Computed values

Calculations on Yb₂S₃ in Pnma, #62 with HSE06 yield a theoretical energy gap of 1.21 eV. Experiment gives Yb2S3 (cubic) a band gap of 2.38 eV.

With PBEsol, we obtain for Ni3Ga in Pm-3m a total magnetic moment per atom of 0.19 Bohr magnetons per atom. When Ni3Ga (Pm-3m) is measured, the saturation moment per atom is 0.029 μB (doped with 0.1 at.% Fe; printed per Fe atom, magnetization).

Calculations on Pt₃MgCa₂Si₄ in P4̄m2, #115 with r2SCAN yield a zz component of the Ca electric-field-gradient tensor in its principal axis system of 1.35 ×10²¹ V/m², a (V_xx − V_yy)/V_zz at the Ca site of 0.21, an absolute value of the nuclear quadrupole coupling constant of calcium of 1.33 MHz, a Ca NQR frequency ν_NQR (highest line) of 0.283 MHz, a zz component of the Mg electric-field-gradient tensor in its principal axis system of -0.15 ×10²¹ V/m² and a (V_xx − V_yy)/V_zz at the Mg site of 0.00.

Calculations on SnSr₃I₂ in C2/m, #12 with r2SCAN+rVV10 yield a crystallographic density D_x of 4.37 g/cm³ and a cohesion energy of 3.37 eV/atom.

Calculations on NiMg₃Y₄ in P4/mmm, #123 with r2SCAN yield a shear elastic modulus of 22.0 GPa, an elastic modulus of 57.5 GPa, a ν of 0.31, a crystallographic density D_x of 3.99 g/cm³, a bulk modulus under hydrostatic loading of 48.6 GPa and a universal anisotropy index A^U of 1.8.

Calculations on CuPt₆Rh₅ in Immm, #71 with r2SCAN yield a (V_xx − V_yy)/V_zz at the Cu site of 1, an absolute value of the nuclear quadrupole coupling constant of copper of 1.77 MHz and a Cu NQR frequency ν_NQR (highest line) of 1.02 MHz.

With r2SCAN, we obtain for Ir₂Ta in Cmmm, #65 a distance from Ir to its farthest first-shell neighbor of 2.886 Å.

With r2SCAN, we obtain for BiInCo₂Nb₂ in I4̄2d, #122 a conduction-band effective mass parallel to the ab plane of 1.6 m_e and an electron effective mass along the c axis of 1.4 m_e.

With r2SCAN+rVV10 shifted to the HSE06 gap, we obtain for AuCsI₂ in C2/m, #12 a lowest photon energy with direct absorption coefficient α_dir ≥ 1 μm⁻¹ of 4.19 eV, a theoretical absorption onset relative to the band gap of 0.35 eV, a lowest photon energy with direct absorption coefficient α_dir ≥ 10 μm⁻¹ of 4.43 eV, an α_dir(589 nm) of 0.00 per μm and a theoretical maximum power conversion efficiency of a 0.5 μm thick solar cell from direct absorption of 0.0 %.

Calculations on RhInLa₂O₆ in P2₁/c, #14 with r2SCAN yield an E_form of -2.58 eV/atom.

Calculations on AlScMgTe₄ in I4̄, #82 with PBEsol yield a volume per atom of 33.3 Å^3/atom.

With HSE06, we obtain for Cu₂NaK₂Br₆ in C2/m, #12 a highest Cu on-site moment magnitude within atom-centered spheres of 0.29 μ_B.